Y3InO6 in R-3 | r2SCAN | volume of the unit cell (hexagonal axes, Z = 6) 868.2 Å³ | volume per atom 14.47 Å³
Na1 O10 Te4 Y1 in P4_2/nbc, no. 133 | revPBE | volume of the unit cell (Z = 4) 1183 Å³
K2 Li3 Mn1 O4 in P-1, no. 2 | r2SCAN+U | unit cell volume 265.8 Å³ | number of atoms in the cell 20
Sn4 Te5 Zn1 in I4/mmm, no. 139 | BLYP | cell volume (20 atoms) 687.9 Å³
N4 Ti5 in I4/m, no. 87 | PBEsol | cell volume 185.5 Å³ | number of formula units Z 2
Na2 O3 Pt2 in P4_12_12, no. 92 | r2SCAN | unit cell volume (Z = 4) 395.4 Å³ | volume per atom 14.12 Å³
A15 V3Ir in Pm-3n | PET-MAD-S 1.6 (machine-learned potential) | unit cell volume (8 atoms) 107.4 Å³
B1 Pt1 in I4/mmm, no. 139 | HISS+SOC | conventional cell volume 107.0 Å³ | number of atoms in the cell 8
Sn3N4 in P31c | PBEsol | volume of the unit cell 472.9 Å³ | number of atoms in the cell 28
Mg1 Se4 Sn1 Sr1 in Fdd2, no. 43 | r2SCAN0 | cell volume V 6496 Å³ | number of atoms in the cell 224
Hf1 O4 Te1 in Cmmm, no. 65 | PBE | cell volume 164.2 Å³ | number of formula units Z 2
Co4 Mn3 Si1 in R-3m, no. 166 | r2SCAN | unit-cell volume (hexagonal axes) 267.8 Å³ | number of atoms in the cell 24
ordered Cd0.6Zn0.4Se0.2Te0.8 in Imm2, no. 44 | r2SCAN | cell volume 623.0 Å³ | number of atoms in the cell 20
Cl1 In1 La2 Se4 in Pmc2_1, no. 26 | r2SCAN+rVV10 | volume of the unit cell (Z = 2) 418.7 Å³
Nd3 Pr1 in I4/mmm, no. 139 | r2SCAN | unit cell volume 286.6 Å³ | number of formula units Z 2
Ag1 Li1 Nb1 Zr1 in Pmm2, no. 25 | r2SCAN | unit-cell volume 144.8 Å³ | number of formula units Z 2
Al2 As1 Ga2 N2 P1 in P2, no. 3 | PBE | unit cell volume 128.2 Å³ | number of formula units Z 1 | volume per atom 16.03 Å³
Mg1 O3 Zn2 in P3m1, no. 156 | rSCAN | unit cell volume (Z = 1) 70.56 Å³ | volume per atom 11.76 Å³
Cu1 Nd2 Te4 in P2_1, no. 4 | r2SCAN | volume of the conventional unit cell 416.1 Å³ | number of formula units Z 2 | volume per atom 29.72 Å³
V2Ru3Zn in P4/mmm | r2SCAN | volume of the conventional unit cell (Z = 1) 80.16 Å³ | volume per atom 13.36 Å³
Al1 Ti1 in P2_1/m, no. 11 | rev-vdW-DF2 | unit cell volume 63.92 Å³ | number of formula units Z 2
Au2 Co1 In3 Ni10 in Pmmm, no. 47 | r2SCAN | volume of the conventional unit cell 210.0 Å³ | number of atoms in the cell 16
TaGa in Cmmm | HSE06 | unit cell volume 65.71 Å³ | number of atoms in the cell 4 | volume per atom 16.43 Å³
rocksalt ThN | r2SCAN | cell volume (8 atoms) 138.2 Å³
Al1 As2 Ga1 in P3m1, no. 156 | SCAN | unit cell volume 91.36 Å³ | number of formula units Z 1 | volume per atom 22.84 Å³
In4 N3 P1 in P3m1, no. 156 | GFN1-xTB (tight binding) | unit cell volume 156.8 Å³ | number of formula units Z 1
C7H5Br2NO2 in P-1, no. 2 | HSE06+D3 | unit cell volume (34 atoms) 428.9 Å³
Hf2 Mn3 V1 in P6_3/mmc, no. 194 | r2SCAN | conventional cell volume (Z = 2) 187.1 Å³
ordered Cs0.5Rb1.5LiInCl6 in R3m, no. 160 | PBEsol | cell volume V (hexagonal axes) 1589 Å³ | number of atoms in the cell 60
B2 NiAl in Pm-3m, no. 221 | LDA | unit-cell volume (Z = 1) 22.71 Å³
Zr3TiAl2 in P-6m2 | r2SCAN | volume of the unit cell 117.3 Å³ | number of formula units Z 1 | volume per atom 19.55 Å³
Mg2 Ra1 S2 Te1 in Immm, no. 71 | r2SCAN | unit cell volume 327.4 Å³ | number of formula units Z 2